DFT results

With HSE06 hybrid DFT, we obtain for KCuZrCl6 (space group P-31c, trigonal) a calculated bandgap of 2.6 eV. Calculations on glaserite-type K3TmV2O8 with HSE06 hybrid DFT (remark: 4f levels left out) yield a calculated bandgap of 5.0 eV.